MgMn4O8 (P-1, no. 2) / r²SCAN+U / incompressibility: 108 GPa
Sr2SbAs2 (P4/mbm) / r²SCAN+rVV10 / incompressibility: 50 GPa
MoP3O9 (molybdenum(III) metaphosphate) (Cc, no. 9) / r²SCAN+U / incompressibility: 50 GPa
Mg2HgGe (Fm-3m) / vdW-DF2 / incompressibility: 41 GPa
TiNb3O6 (R-3, no. 148) / r²SCAN+U / incompressibility: 164 GPa
Ca2Pd4GaSn3 (P-4m2, no. 115) / r2SCAN / incompressibility: 83 GPa
Sc10Ga3Te3 (P-62m, no. 189) / r2SCAN / incompressibility: 79 GPa
C16H14CaO8 (C2/c, no. 15) / r²SCAN+rVV10 / incompressibility: 16 GPa
BiNiIn2O6 (R3) / r²SCAN+U / incompressibility: 156 GPa
Sc3Pt4Al (P4/mmm, no. 123) / r2SCAN / incompressibility: 160 GPa
Ti3PtC (Imma, no. 74) / r2SCAN / incompressibility: 194 GPa
La3Ru8B6 (Fmmm, no. 69) / PBEsol / incompressibility: 204 GPa